Formula; Symmetry; Case; Theory; Remark; He binding energy (one added atom) [eV]; Volume occupied by a single inserted He atom [Å^3]
rocksalt scandium monobismuthide; Fm-3m, cubic; He interstitial; r2SCAN meta-GGA; in a cell of 16 atoms; -1.91; 10.8